| Formula | Space group | Functional | Result |
|---|---|---|---|
| Ga$_2$MoO$_6$ | Pbcn, no. 60 | r2SCAN+rVV10 | density 6.05 g/cm³; energy above competing phases 34 meV/atom; cohesive energy 5.33 eV/atom |
| Zr$_6$Sn$_2$O | P4/mnc, no. 128 | DFT (r2SCAN) | elastic constant (C11) 226 GPa; elastic constant (C12) 53.7 GPa; elastic constant (C13) 94.8 GPa; elastic constant (C33) 173 GPa; elastic constant (C44) 44.8 GPa; elastic constant (C66) 1.7 GPa |